Computed values

Q: What does r²SCAN give for AlPO4·2H2O(001) surface (P2_1/c) (terminated by half a plane of H, with O beneath, from the bulk band edges)?
A: The surface electron affinity is 1.78 eV.

Q: What does r²SCAN give for a Mn dopant on a Co site (site 1 of 3) in Al6Co3RhRu2 (P1) (1/9 substitution) (remark: doubtful)?
A: The spin polarisation near the Fermi level is -10.36 %, the net spin moment of the cell is 3.733 μB and the largest spin moment on one atom is 3.410 μB.